With r²SCAN+rVV10, we obtain for hafnium dichloride (space group Fmm2) a cell volume (Z = 4) of 249.3 Å³ and a volume per atom of 20.77 Å³.

With HISS, we obtain for Zn2C (space group P63/mmc) a cell volume (Z = 2) of 89.95 Å³.

Calculations on rhombohedral antimony selenide (space group R-3m) with r²SCAN+rVV10 yield a cell volume (hexagonal axes, Z = 3) of 408.6 Å³ and a volume per atom of 27.24 Å³.

With rev-vdW-DF2, we obtain for Hf2BC (space group Amm2) a cell volume of 97.02 Å³ and a number of atoms in the cell of 8.

With r²SCAN, we obtain for SrLiN2 (space group Amm2) a cell volume (Z = 2) of 105.8 Å³ and a volume per atom of 13.22 Å³.

Calculations on Cr4Pt3CeO12 (space group Im-3) with r²SCAN+U yield a cell volume of 417.6 Å³, a number of atoms in the cell of 40 and a volume per atom of 10.44 Å³.

With AM05, we obtain for InNi2Sb (space group Pmn21) a cell volume (Z = 2) of 129.1 Å³.

With r²SCAN, we obtain for Hf3Ge2 (space group P4/mbm) a cell volume (Z = 2) of 187.5 Å³.

With rVV10, we obtain for omega-phase titanium a cell volume (3 atoms) of 51.48 Å³ and a volume per atom of 17.16 Å³.

With GGA-PBEsol, we obtain for Cs4Sb3Br3 (space group Cm) a cell volume of 894.7 Å³, a number of formula units Z of 2 and a volume per atom of 44.74 Å³.

Calculations on Zn7S4Te3 (space group R3m) with Stillinger-Weber (force field) yield a cell volume (hexagonal axes) of 987.4 Å³ and a number of atoms in the cell of 42.

With SevenNet-0+D3(BJ) (machine-learned potential), we obtain for Bi2InGaC2O2 (space group P3m1) a cell volume of 127.4 Å³ and a number of formula units Z of 1.

Calculations on MgPt4AgSb (space group P4/mmm) with r²SCAN+SOC yield a cell volume (Z = 1) of 120.4 Å³.

Calculations on CuPt2 (space group Fd-3m) with r²SCAN yield a cell volume (Z = 8) of 388.4 Å³.

With r²SCANh, we obtain for scheelite-type strontium molybdate a cell volume of 348.2 Å³ and a number of formula units Z of 4.

With HSE, we obtain for PtIrMoW (space group Pmmm) a cell volume (Z = 1) of 59.19 Å³.